Calculated properties

orthorhombic Np2UO6 [Immm] was studied in r²SCAN, where its E(VB) − E(VB−1) in the spin channel of the valence-band maximum equals 0.00 eV. Within HSE, trigonal NpNi2Ba3O9 [P-3m1] is found to have a computed band gap of 0.00 eV. monoclinic Pb2KBr5 was studied in r2SCAN+rVV10, where its formation energy relative to the convex hull equals 0.0 meV/atom, its atomisation energy per atom equals 3.13 eV atom⁻¹, its calculated density equals 5.68 g/cc and its formation energy E_f calculated with spin–orbit coupling (SOC) equals -1.234 eV atom⁻¹. In experiments on Pb2KBr5 (P21/c), the density is 5.619 g/cm³ (monoclinic). monolayer WSSe (S side down) on Cu(111) was studied in r2SCAN+rVV10, where its work of adhesion W_adh for rigid separation equals 0.805 J m⁻², its interface distance d equals 2.43 Å, its work function Φ of the contact equals 5.04 eV and its sheet-induced vacuum level shift equals -1.28 eV.